Calculated properties

PBE+D3(BJ) run on zinc-blende ZnTe finished: unit cell volume = 223.6 Å³, number of formula units Z = 4
r²SCAN run on Li₂AuPS₄ [I4̄] finished: unit cell volume (Z = 2) = 320.8 Å³
PET-OMat-S (machine-learned potential) run on MgHg₄S₅ [I4̄m2] finished: unit cell volume (20 atoms) = 522.6 Å³
LDA run on ReSSe [R3m] finished: unit cell volume (hexagonal axes) = 159.6 Å³, number of formula units Z = 3
r²SCAN run on Mg₂Zn₃Te₅ [I4̄m2] finished: unit cell volume (20 atoms) = 612.2 Å³, volume per atom = 30.61 Å³
PBEsol run on LiBeN [P21/c] finished: unit cell volume = 100.4 Å³, number of atoms in the cell = 12, volume per atom = 8.364 Å³
r²SCAN run on Lu₅N₃O₃ [Pmm2] finished: unit cell volume = 203.1 Å³, number of atoms in the cell = 11, volume per atom = 18.46 Å³
N12 run on Pt [Cmcm] finished: unit cell volume (4 atoms) = 61.10 Å³
HSE06 run on La₂Zn₂O₅ [Pnma] finished: unit cell volume = 502.2 Å³, number of atoms in the cell = 36
PBEsol run on ScInTe₂Se [P2/m] finished: unit cell volume (5 atoms) = 132.8 Å³
PBE+U run on Li2Cr3SbO8 [R-3m] finished: unit cell volume (hexagonal axes) = 467.5 Å³, number of atoms in the cell = 42, volume per atom = 11.13 Å³
N12 run on In₂Al₂PSb₃ [P4̄m2] finished: unit cell volume = 232.4 Å³, number of atoms in the cell = 8
MACE-MPA-0 (machine-learned potential) run on CuCo2O4 [Fd-3m] finished: unit cell volume = 546.6 Å³, number of formula units Z = 8, volume per atom = 9.761 Å³
r²SCAN+rVV10 run on Sr₈AuN₂ [C2/m] finished: unit cell volume (22 atoms) = 945.8 Å³
r²SCAN run on Y₂ZnGeO₆ [Ibca] finished: unit cell volume (Z = 16) = 1966 Å³, volume per atom = 12.29 Å³
PBEsol run on alpha-quartz SiO₂ [P3₂21] finished: unit cell volume (Z = 3) = 108.8 Å³
HSE06 run on Cs₂TeBr₄I₂ [I4/mmm] finished: unit cell volume = 762.9 Å³, number of atoms in the cell = 18
HSE06 run on Cu₂Zn₅BeAl₂Se₄S₆ [C222] finished: unit cell volume (40 atoms) = 801.2 Å³
HSE06 run on Cu₂C₂N₂SeS [Pm] finished: unit cell volume (8 atoms) = 153.5 Å³
PBEsol run on Ru₂Co₃PtAl₆ [P4/mmm] finished: unit cell volume (12 atoms) = 149.5 Å³
HSEsol run on Zr₃CrAl₂C₂ [P3m1] (remark: doubtful) finished: unit cell volume = 126.3 Å³, number of formula units Z = 1, volume per atom = 15.79 Å³
r²SCAN run on RuNi5Cu2 [P-6m2] finished: unit cell volume (8 atoms) = 91.18 Å³
PBEsol run on Al₃B₃Sb₄As₂ [P3m1] finished: unit cell volume = 257.5 Å³, number of atoms in the cell = 12
HSE06+D3 run on Sn(BF₄)₂ [I4/m] finished: unit cell volume (22 atoms) = 344.7 Å³
SCAN run on B1 ScN finished: unit cell volume = 90.64 Å³, number of formula units Z = 4, volume per atom = 11.33 Å³
mBEEF run on La₂Cu₄GeSb₃ [P4̄m2] finished: unit cell volume = 205.1 Å³, number of formula units Z = 1
PBE run on AuAg [R3̄m] finished: unit cell volume (hexagonal axes, Z = 3) = 107.1 Å³
r²SCAN run on Nb₄Al₂CN [P3̄m1] finished: unit cell volume (8 atoms) = 114.0 Å³
EAM (force field) run on WAg [Cmmm] finished: unit cell volume (4 atoms) = 68.07 Å³, volume per atom = 17.02 Å³
r²SCAN run on Pd₂IrNiSi₈ [P2/m] finished: unit cell volume = 179.6 Å³, number of formula units Z = 1
rVV10 run on TiMoS2Se2 [P-6m2] finished: unit cell volume = 122.5 Å³, number of atoms in the cell = 6
r²SCAN run on NiSc [Cmcm] finished: unit cell volume (Z = 4) = 130.6 Å³